Computed values

## NbCrYO₆ (Pc, monoclinic)
PET-OMat, harmonic, at constant volume, on a structure that the potential relaxed and DFT didn't results
harmonic heat capacity at 298 K by a learned potential: 171.9 J/(mol K)

## Ti₄Cr₃LaO₁₂ (Im3̄, cubic)
r2SCAN+U results
energy above hull: 29 meV/atom
states at Fermi level: 0.15 per eV per atom
unenhanced Sommerfeld coefficient: 7.2 mJ/(mol K²)
density: 5.25 g/cm³

## K2Ni3F8 (C2/m)
r2SCAN+U results
isochoric heat capacity (50 K): 53 J/(mol K)
isochoric heat capacity (100 K): 139 J/(mol K)
isochoric heat capacity (200 K): 242 J/(mol K)
isochoric heat capacity (298 K): 281 J/(mol K)
isochoric heat capacity (600 K): 312 J/(mol K)
isochoric heat capacity (1000 K): 320 J/(mol K)

## SnIn₄Co₂Zr₄ (P2/m, monoclinic)
DFT-r2SCAN results
energy above hull: 22 meV/atom
cohesive energy: 4.51 eV/atom
states at Fermi level: 0.28 per eV per atom
unenhanced Sommerfeld coefficient: 7.3 mJ/(mol K²)
density: 7.88 g/cm³
formation energy with spin-orbit coupling: -0.412 eV/atom

## AgY₂Si (Fm3̄m, cubic)
PET-OMAD-S (machine-learned potential) results
lowest optical phonon at the zone centre (negative if imaginary): 106.8 cm⁻¹
mean linear thermal expansion coefficient at 300 K: 12.38 10⁻⁶/K
mean Grüneisen parameter at 300 K: 1.600
heat capacity at constant pressure at 300 K: 97.16 J/(mol K)
entropy at 298.15 K: 156.12 J/(mol K)

## IrPt3 (R-3m)
DFT-r2SCAN results
energy above hull: 40 meV/atom
cohesive energy: 6.00 eV/atom
states at Fermi level: 1.51 per eV per atom
unenhanced Sommerfeld coefficient: 14.24 mJ/(mol K²)
density: 21.5 g/cm³
formation energy with spin-orbit coupling: 0.041 eV/atom

## ordered NiTe₀.₅Se₁.₅ (Pm, monoclinic)
PBEsol+DMFT results
electronic heat capacity coefficient γ: 3.495 mJ/(mol K²)

## V₄MoSc (F4̄3m, cubic)
PBEsol+DMFT results
electronic heat capacity coefficient γ: 47.352 mJ/(mol K²)

## Ni₂BiBP₂O₁₀ (P2₁/m, monoclinic)
r2SCAN+U results
vibrational entropy (50 K): 16 J/(mol K)
vibrational entropy (100 K): 62 J/(mol K)
vibrational entropy (200 K): 163 J/(mol K)
vibrational entropy (298 K): 254 J/(mol K)
vibrational entropy (600 K): 467 J/(mol K)
vibrational entropy (1000 K): 651 J/(mol K)

## GaPd₄Y₂Ge₃ (P4̄m2, tetragonal)
DFT-r2SCAN results
energy above hull: 28 meV/atom
cohesive energy: 4.75 eV/atom
states at Fermi level: 0.49 per eV per atom
unenhanced Sommerfeld coefficient: 11.5 mJ/(mol K²)
density: 8.13 g/cm³

## Ga₄Pt₁₃La₆ (Im3̄m, cubic)
DFT-r2SCAN results
energy above hull: 6 meV/atom
cohesive energy: 5.85 eV/atom
states at Fermi level: 0.38 per eV per atom
unenhanced Sommerfeld coefficient: 20.7 mJ/(mol K²)
density: 13.12 g/cm³
formation energy with spin-orbit coupling: -1.083 eV/atom

## Rh2InP (Pmmn), (100) surface, 3.5 Å film
PBEsol+DMFT results
electronic heat capacity coefficient γ: 4.092 mJ/(mol K²)

## Ni₇V₅ (C2/m, monoclinic)
DFT-r2SCAN results
energy above hull: 36 meV/atom
cohesive energy: 4.84 eV/atom
states at Fermi level: 0.79 per eV per atom
unenhanced Sommerfeld coefficient: 22.3 mJ/(mol K²)
density: 8.07 g/cm³

## ZrVSi (P4/nmm)
PBEsol+DMFT results
remark: doubtful: differences from other cells or methods may come from unequal k-meshes, smearings or other settings
electronic heat capacity coefficient γ: 3.939 mJ/(mol K²)

## CuSrBaGe (R3m, rhombohedral)
r2SCAN+rVV10 results
energy above hull: 113 meV/atom
cohesive energy: 3.49 eV/atom
states at Fermi level: 0.67 per eV per atom
unenhanced Sommerfeld coefficient: 6.28 mJ/(mol K²)
density: 4.33 g/cm³

## RuY₂Si₂ (C2/m, monoclinic)
DFT-r2SCAN results
energy above hull: 0.0 meV/atom
cohesive energy: 5.70 eV/atom
states at Fermi level: 0.51 per eV per atom
unenhanced Sommerfeld coefficient: 6.00 mJ/(mol K²)
density: 5.63 g/cm³

## Pt2Cu3Zn3 (Pmmm)
DFT-r2SCAN results
energy above hull: 8 meV/atom
cohesive energy: 3.79 eV/atom
states at Fermi level: 0.30 per eV per atom
unenhanced Sommerfeld coefficient: 5.60 mJ/(mol K²)
density: 12.28 g/cm³
formation energy with spin-orbit coupling: -0.345 eV/atom

## BaAg2SiSe3S (P1)
r2SCAN+rVV10 results
isochoric heat capacity (50 K): 88.8 J/(mol K)
isochoric heat capacity (100 K): 137.6 J/(mol K)
isochoric heat capacity (200 K): 173.6 J/(mol K)
isochoric heat capacity (298 K): 186.4 J/(mol K)
isochoric heat capacity (600 K): 196.0 J/(mol K)
isochoric heat capacity (1000 K): 198.4 J/(mol K)

## Ru₂CrSr₆O₁₂ (C2/m, monoclinic)
r2SCAN+U results
energy above hull: 6 meV/atom
states at Fermi level: 0.34 per eV per atom
unenhanced Sommerfeld coefficient: 16.8 mJ/(mol K²)
density: 5.67 g/cm³

## Ga₃V₂Zr₃ (P6₃/mcm, hexagonal)
DFT-r2SCAN results
energy above hull: 27 meV/atom
cohesive energy: 4.88 eV/atom
states at Fermi level: 0.51 per eV per atom
unenhanced Sommerfeld coefficient: 9.68 mJ/(mol K²)
density: 6.80 g/cm³

## LaRh3Sb (Imma)
DFT-r2SCAN results
energy above hull: 78 meV/atom
cohesive energy: 5.20 eV/atom
states at Fermi level: 0.46 per eV per atom
unenhanced Sommerfeld coefficient: 5.40 mJ/(mol K²)
density: 9.74 g/cm³
formation energy with spin-orbit coupling: -0.632 eV/atom

## Al₂PtPdY₄ (Pmm2, orthorhombic)
PBEsol+DMFT results
electronic heat capacity coefficient γ: 19.832 mJ/(mol K²)

## NbMoWReSe8 (Pmm2), +0.75% biaxial strain in the (010) plane
PBEsol+DMFT results
electronic heat capacity coefficient γ: 14.50 mJ/(mol K²)

## BeZn₃S₄ (R3m, rhombohedral)
r2SCAN, harmonic results
ratio of the lowest phonon gap's upper edge to its lower (1 if there is no gap) by r2SCAN: 1.13
zero-point energy by r2SCAN: 46.8 meV per atom
vibrational entropy at 298 K by r2SCAN: 206.4 J/(mol K)

## RuFe₃Hf₂ (P6₃/mmc, hexagonal)
DFT-r2SCAN results
energy above hull: 110 meV/atom
cohesive energy: 5.81 eV/atom
states at Fermi level: 0.52 per eV per atom
unenhanced Sommerfeld coefficient: 7.44 mJ/(mol K²)
density: 11.59 g/cm³
formation energy with spin-orbit coupling: -0.312 eV/atom

## Al₂Tm₃ (P4₂/mnm, tetragonal)
DFT-r2SCAN results
energy above hull: 11 meV/atom
states at Fermi level: 0.61 per eV per atom
unenhanced Sommerfeld coefficient: 7.15 mJ/(mol K²)
density: 7.61 g/cm³
net moment without 4f moments: 0.00 μB per formula unit

## CoAuCuBi3 (P-3m1)
PBEsol+DMFT results
electronic heat capacity coefficient γ: 10.764 mJ/(mol K²)

## SrRhCoAs2 (I-4m2)
PBEsol+DMFT results
electronic heat capacity coefficient γ: 13.235 mJ/(mol K²)

## Cu₄Pt₂Co (Immm, orthorhombic)
PBEsol+DMFT results
electronic heat capacity coefficient γ: 79.10 mJ/(mol K²)

## Ga₄Au₃Sr₂Si (P4̄m2, tetragonal)
DFT-r2SCAN results
energy above hull: 38 meV/atom
cohesive energy: 3.54 eV/atom
states at Fermi level: 0.40 per eV per atom
unenhanced Sommerfeld coefficient: 9.4 mJ/(mol K²)
density: 8.49 g/cm³
formation energy with spin-orbit coupling: -0.573 eV/atom

## LaSrSeS (R3m, rhombohedral)
r2SCAN+rVV10 results
energy above hull: 76 meV/atom
cohesive energy: 5.34 eV/atom
states at Fermi level: 0.43 per eV per atom
unenhanced Sommerfeld coefficient: 4.00 mJ/(mol K²)
density: 5.10 g/cm³

## AuRuNb₂ (I4/mmm, tetragonal)
DFT-r2SCAN results
energy above hull: 48 meV/atom
cohesive energy: 5.84 eV/atom
states at Fermi level: 0.76 per eV per atom
unenhanced Sommerfeld coefficient: 7.12 mJ/(mol K²)
density: 12.3 g/cm³
formation energy with spin-orbit coupling: -0.227 eV/atom